First-principles data

According to DFT-r2SCAN, In3Mn2Zr3 (P-62m, #189) has an interband ε2 at 3 eV of 15 and an interband ε2 at 5 eV of 8.7. At the DFT-r2SCAN level, Ti4Ir3Pd (Pmma) shows an interband ε2 at 0.5 eV of 94, an interband ε2 at 0.75 eV of 58, an interband ε2 at 1 eV of 40, an interband ε2 at 1.25 eV of 26, an interband ε2 at 1.5 eV of 24 and an interband ε2 at 2 eV of 22. At the DFT-r2SCAN level, GaNiPdZn (P4mm, #99) shows an interband ε2 at 0.5 eV of 41, an interband ε2 at 0.75 eV of 20, an interband ε2 at 1 eV of 14, an interband ε2 at 1.25 eV of 7.5, an interband ε2 at 1.5 eV of 7.4 and an interband ε2 at 2 eV of 8.9. At the DFT-r2SCAN level, Ir2La3Si2 (Cmcm, #63) shows an interband ε2 at 0.5 eV of 59, an interband ε2 at 0.75 eV of 46, an interband ε2 at 1 eV of 39, an interband ε2 at 1.25 eV of 28, an interband ε2 at 1.5 eV of 21 and an interband ε2 at 2 eV of 16. At the DFT-r2SCAN level, In2Pd9Sb (P4/mmm, #123) shows an interband ε2 at 3 eV of 12 and an interband ε2 at 5 eV of 5.4. At the DFT-r2SCAN level, Au4Pd4Sn (I4/mmm, #139) shows an interband ε2 at 0.5 eV of 64, an interband ε2 at 0.75 eV of 52, an interband ε2 at 1 eV of 34, an interband ε2 at 1.25 eV of 28, an interband ε2 at 1.5 eV of 22 and an interband ε2 at 2 eV of 16. At the r²SCAN+rVV10 level, BiCa2Ge2 (P4/mbm, #127) shows an interband ε2 at 3 eV of 11 and an interband ε2 at 5 eV of 6.1. At the DFT-r2SCAN level, HfZrGe (P-62m) shows an interband ε2 at 3 eV of 9.5 and an interband ε2 at 5 eV of 8.1. According to DFT-r2SCAN, BaGaGe2Mg (I-4m2, #119) has an interband ε2 at 0.5 eV of 32, an interband ε2 at 0.75 eV of 16, an interband ε2 at 1 eV of 13, an interband ε2 at 1.25 eV of 15, an interband ε2 at 1.5 eV of 14 and an interband ε2 at 2 eV of 19. According to DFT-r2SCAN, NbTa2Ti (F-43m, #216) has an interband ε2 at 0.5 eV of 53, an interband ε2 at 0.75 eV of 41, an interband ε2 at 1 eV of 23, an interband ε2 at 1.25 eV of 17, an interband ε2 at 1.5 eV of 12 and an interband ε2 at 2 eV of 11. According to DFT-r2SCAN, CuRhZn6 (Pmm2, #25) has an interband ε2 at 0.5 eV of 77, an interband ε2 at 0.75 eV of 54, an interband ε2 at 1 eV of 33, an interband ε2 at 1.25 eV of 26, an interband ε2 at 1.5 eV of 25 and an interband ε2 at 2 eV of 16. At the DFT-r2SCAN level, Dy2Au2Sn (P42/mnm) shows an interband ε2 at 0.5 eV of 52, an interband ε2 at 0.75 eV of 52, an interband ε2 at 1 eV of 41, an interband ε2 at 1.25 eV of 33, an interband ε2 at 1.5 eV of 27 and an interband ε2 at 2 eV of 24.